DFT results

r²SCAN+rVV10 predicts that Ge35Te33Sb32 glass (remark: a learned potential made the glass) has a vibrational entropy at 300 K of 5.44 k_B per atom and a zero-point energy of 21.3 meV/atom.
r²SCAN+rVV10 predicts that Si0.89Al0.11O0.99N0.63 glass (remark: a learned potential made the glass) has a vibrational entropy at 300 K of 1.44 k_B per atom and a zero-point energy of 106 meV/atom.
r²SCAN+rVV10 gives Si0.95H0.05 glass (mass density 2.404 g cm⁻³) (remark: a learned potential made the glass) a vibrational entropy at 300 K of 2.41 k_B per atom and a zero-point energy of 66.7 meV/atom.
r²SCAN+rVV10 predicts that amorphous Si50Al32Hf18 oxynitride with 50% N (remark: a learned potential made the glass) has a vibrational entropy at 300 K of 1.64 k_B per atom and a zero-point energy of 96.5 meV/atom.
r²SCAN+rVV10 gives Se93As7 glass (remark: a learned potential made the glass) a vibrational entropy at 300 K of 5.40 k_B per atom and a zero-point energy of 24.3 meV/atom.
r²SCAN+rVV10 gives SnO2-In2O3-SiO2-Ga2O3 glass (molar ratio 65.5:11.7:17.5:5.3) (remark: a learned potential made the glass) a vibrational entropy at 300 K of 2.30 k_B per atom and a zero-point energy of 73.1 meV/atom.
r²SCAN+rVV10 gives TiO2-Ta2O5-GeO2-Nb2O5 glass (molar ratio 58:13.6:23.7:4.7) (remark: a learned potential made the glass) a vibrational entropy at 300 K of 2.25 k_B per atom and a zero-point energy of 74.6 meV/atom.
r²SCAN+rVV10 predicts that Bi2O3-TiO2-TeO2 glass (molar ratio 16.3:8.1:75.6) (remark: a learned potential made the glass) has a vibrational entropy at 300 K of 3.07 k_B per atom and a zero-point energy of 59.1 meV/atom.
r²SCAN+rVV10 gives amorphous Ge8S65Te27 (remark: a learned potential made the glass) a vibrational entropy at 300 K of 4.49 k_B per atom and a zero-point energy of 35.0 meV/atom.
r²SCAN+rVV10 predicts that Se49Ge25Ga20As6 glass (remark: a learned potential made the glass) has a vibrational entropy at 300 K of 4.64 k_B per atom and a zero-point energy of 27.8 meV/atom.
r²SCAN gives non-crystalline Fe62B24Co7Hf7 (remark: a learned potential made the glass) a vibrational entropy at 300 K of 3.01 k_B per atom and a zero-point energy of 49.8 meV/atom.
r²SCAN+rVV10 gives Hf0.63Zr0.37O2 glass (remark: a learned potential made the glass) a vibrational entropy at 300 K of 2.37 k_B per atom and a zero-point energy of 67.7 meV/atom.
r²SCAN+rVV10 gives HfO2-SiO2-Nb2O5 glass (molar ratio 52.6:42.1:5.3) (remark: a learned potential made the glass) a vibrational entropy at 300 K of 2.14 k_B per atom and a zero-point energy of 82.5 meV/atom.
r²SCAN+rVV10 predicts that amorphous La60Al21Hf19 oxide (remark: a learned potential made the glass) has a vibrational entropy at 300 K of 2.77 k_B per atom and a zero-point energy of 60.6 meV/atom.
r²SCAN+rVV10 predicts that Al2O3-SiO2-P2O5 glass (molar ratio 35.3:52.9:11.8) (remark: a learned potential made the glass) has a vibrational entropy at 300 K of 1.70 k_B per atom and a zero-point energy of 99.9 meV/atom.
r²SCAN+rVV10 predicts that La0.5Lu0.5O1.23N0.18 glass (remark: a learned potential made the glass) has a vibrational entropy at 300 K of 3.14 k_B per atom and a zero-point energy of 51.2 meV/atom.
r²SCAN predicts that non-crystalline Co78Zr15B7 (remark: a learned potential made the glass) has a vibrational entropy at 300 K of 3.57 k_B per atom and a zero-point energy of 38.3 meV/atom.
r²SCAN+rVV10 predicts that HfO2-ZrO2-TiO2 glass (molar ratio 53:34:13) (remark: a learned potential made the glass) has a vibrational entropy at 300 K of 2.33 k_B per atom and a zero-point energy of 68.8 meV/atom.
r²SCAN predicts that non-crystalline Co73Y19Hf8 (remark: a learned potential made the glass) has a vibrational entropy at 300 K of 4.15 k_B per atom and a zero-point energy of 30.2 meV/atom.
r²SCAN gives amorphous Ni80Ta9P6Al5 (remark: a learned potential made the glass; some cells are partly ordered) a vibrational entropy at 300 K of 3.63 k_B per atom and a zero-point energy of 37.2 meV/atom.
r²SCAN+rVV10 gives C0.73H0.27 glass (mass density 2.692 g cm⁻³) (remark: a learned potential made the glass; the glass is under strong stress) a vibrational entropy at 300 K of 0.398 k_B per atom and a zero-point energy of 218 meV/atom.
r²SCAN gives amorphous Fe57B25Hf18 (remark: a learned potential made the glass) a vibrational entropy at 300 K of 3.18 k_B per atom and a zero-point energy of 48.1 meV/atom.
r²SCAN gives non-crystalline Fe67Zr20B13 (remark: a learned potential made the glass) a vibrational entropy at 300 K of 3.50 k_B per atom and a zero-point energy of 41.1 meV/atom.
r²SCAN+rVV10 predicts that Si0.55B0.29C0.05H0.11 glass (mass density 2.268 g cm⁻³) (remark: a learned potential made the glass) has a vibrational entropy at 300 K of 1.76 k_B per atom and a zero-point energy of 98.8 meV/atom.
r²SCAN gives non-crystalline Ti69Al25B6 (remark: a learned potential made the glass; some cells are partly ordered) a vibrational entropy at 300 K of 3.21 k_B per atom and a zero-point energy of 43.1 meV/atom.
r²SCAN+rVV10 predicts that HfO2-SiO2-Al2O3-MgO glass (molar ratio 57.1:25.4:5.8:11.6) (remark: a learned potential made the glass) has a vibrational entropy at 300 K of 2.14 k_B per atom and a zero-point energy of 79.6 meV/atom.
r²SCAN+rVV10 predicts that SiO2-Y2O3-Al2O3 glass (molar ratio 68.4:24.3:7.2) (remark: a learned potential made the glass) has a vibrational entropy at 300 K of 2.00 k_B per atom and a zero-point energy of 87.8 meV/atom.
r²SCAN+rVV10 gives Si0.1C0.55H0.35 glass (mass density 2.283 g cm⁻³) (remark: a learned potential made the glass; the glass is under strong stress) a vibrational entropy at 300 K of 0.713 k_B per atom and a zero-point energy of 204 meV/atom.
r²SCAN predicts that non-crystalline Fe82.6B13.3Si3.1Cu1 (remark: a learned potential made the glass) has a vibrational entropy at 300 K of 3.09 k_B per atom and a zero-point energy of 45.7 meV/atom.
r²SCAN+rVV10 gives Al0.67B0.33O0.78N0.48 glass (remark: a learned potential made the glass) a vibrational entropy at 300 K of 1.40 k_B per atom and a zero-point energy of 107 meV/atom.
r²SCAN gives amorphous Co48Fe30Nb11P11 (remark: a learned potential made the glass) a vibrational entropy at 300 K of 3.56 k_B per atom and a zero-point energy of 37.4 meV/atom.
r²SCAN+rVV10 gives amorphous Ge31S36Se33 (remark: a learned potential made the glass) a vibrational entropy at 300 K of 4.17 k_B per atom and a zero-point energy of 36.4 meV/atom.